- monoclinic V3WMo (C2/m, No. 12): r²SCAN average QTAIM charge of V 0.54 e, average QTAIM charge of W -0.96 e, average QTAIM charge of Mo -0.66 e